r²SCAN+rVV10 run on tetragonal ThBiSb in P4/nmm finished: crystallographic density Dx = 10.15 g/cc, energy relative to competing phases = -16 meV per atom, atomization energy per atom = 4.74 eV atom⁻¹, electronic density of states at the Fermi level N(EF) = 0.32 per eV per atom
r2SCAN run on CsCl-type YAu finished: crystallographic density Dx = 10.30 g/cc, energy relative to competing phases = 41 meV per atom, atomization energy per atom = 4.69 eV atom⁻¹, electronic density of states at the Fermi level N(EF) = 0.51 per eV per atom
PBEsol run on orthorhombic Pd3Ni5 in Cmmm finished: crystallographic density Dx = 10.53 g/cc, mean nearest-neighbour distance = 2.536 Å, unit-cell edge length a = 7.174 Å, b = 7.359 Å, length of lattice vector c = 3.661 Å, average Pd-site bond length (12 nearest neighbors) = 2.583 Å
r²SCAN+rVV10 run on Y4AgZn3 in R-3m finished: crystallographic density Dx = 6.05 g/cc, energy relative to competing phases = 5 meV per atom, atomization energy per atom = 3.56 eV atom⁻¹, electronic density of states at the Fermi level N(EF) = 0.76 per eV per atom
r2SCAN run on LiO2 in P-421m finished: crystallographic density Dx = 2.63 g/cc, energy relative to competing phases = 98 meV per atom, atomization energy per atom = 3.35 eV atom⁻¹, electronic density of states at the Fermi level N(EF) = 0.35 per eV per atom
r2SCAN run on tetragonal Hf2PdSb3 in P-4m2 finished: crystallographic density Dx = 10.38 g/cc, energy relative to competing phases = 91 meV per atom, atomization energy per atom = 4.61 eV atom⁻¹, electronic density of states at the Fermi level N(EF) = 0.45 per eV per atom
r²SCAN+rVV10 run on trigonal BaBi2O6 in P-31m finished: crystallographic density Dx = 6.98 g/cc, energy relative to competing phases = 8 meV per atom, atomization energy per atom = 4.26 eV atom⁻¹
HSE06 run on Zn5SSe4 in R3m finished: crystallographic density Dx = 4.980 g/cc, mean nearest-neighbour distance = 2.429 Å, unit-cell edge length a = 3.992 Å, length of lattice vector c = 48.91 Å, average Zn-site bond length (4 nearest neighbors) = 2.445 Å